Computed values

| crystal | symmetry | method | k_film(633 nm) | refractive index n of the film at 633 nm |
|---|---|---|---|---|
| LiSnB6 | Cmce | r2SCAN+rVV10 with the gap of HSE06, with independent particles | 0.00 | 3.10 |